Computed values

crystal & space group & method & result \\
\hline
Sr2YAlS5 & Cmc2_1, no. 36 & r2SCAN & Sr root mean square displacement (1D RMSD) at 0 K 0.046 Å; Y root mean square displacement (1D RMSD) at 0 K 0.040 Å; Al root mean square displacement (1D RMSD) at 0 K 0.052 Å; S root mean square displacement (1D RMSD) at 0 K 0.053 Å \\
BiCuP2Se6 & R-3, no. 148 & r2SCAN+rVV10 & Bi root mean square displacement (1D RMSD) at 0 K 0.038 Å; Cu root mean square displacement (1D RMSD) at 0 K 0.058 Å; P root mean square displacement (1D RMSD) at 0 K 0.048 Å; Se root mean square displacement (1D RMSD) at 0 K 0.048 Å \\
NiSn2F6 & P-3, no. 147 & r2SCAN+U+rVV10 & Ni root mean square displacement (1D RMSD) at 0 K 0.045 Å; Sn root mean square displacement (1D RMSD) at 0 K 0.045 Å; F root mean square displacement (1D RMSD) at 0 K 0.068 Å \\
Zr3Pd3Sb4 & I-43d, no. 220 & r2SCAN & Zr root mean square displacement (1D RMSD) at 0 K 0.040 Å; Pd root mean square displacement (1D RMSD) at 0 K 0.037 Å; Sb root mean square displacement (1D RMSD) at 0 K 0.036 Å \\